Simulation summary

We ran BEEF-vdW on Ca3ZnO (calcium zinc oxide) in Pm-3m (-2% (110) biaxial strain) and found that its DOS within ~0.2 eV of E_F is 0.637 states/eV per atom, its strain-induced change in total energy is 6.021 meV/atom and its mean in-plane stress (negative in compression) is -2.046 GPa.

When Cu2SiS3 in Cmc21 is calculated with derived from AMSET without the carriers' screening of phonons (r²SCAN's bands fitted to HSE06's, with spin-orbit coupling), and from the phonons' Boltzmann equation (r²SCAN), the n-type zT_max at 600 K with κ_lat extrapolated from 300 K is 0.365.

When intermetallic ZrTiRu in P4/nmm is calculated with r2SCAN meta-GGA, the heat of formation is -0.47 eV/atom.

When C6H2B2Cl2Te4 in P-1 (at 2 GPa) is calculated with G0W0+BSE, the lowest direct exciton binding energy is 0.512 eV, the spectral position of the lowest-energy bright exciton is 2.664 eV and the n at 589 nm including e–h interaction is 2.482.

We ran DFT-LDA on the point defect V_Al⁰ (next to 6 Al, 1 Ir and 6 Pd) in intermetallic IrPd3Al4 in R3 (32-atom supercell, referenced to the pure elements) (remark: doubtful: it includes the strain energy of another functional's geometry) and found that its formation enthalpy is 3.07 eV.

We ran r²SCAN+rVV10 on BaLaNiTe3 in Cmcm and found that its shortest Ni–Te bond length is 2.63 Å, its shortest La–Te bond length is 3.13 Å and its shortest Ba–Te bond length is 3.49 Å.

When SrBaTeSe in R3m is calculated with r²SCAN+rVV10, the net magnetization is 0.00 μB per atom.

We ran r2SCAN meta-GGA on Pd5Ag2S (palladium silver sulfide) in I4mm and found that its frequency of the lowest Γ-point optical mode (negative values denote imaginary frequencies) is 54.54 cm⁻¹.